Calculations on NiPt4Co3 (100) [I4/mmm] (5.7 Å slab) with HSE06 hybrid DFT yield a calculated energy band gap of 0.00 eV.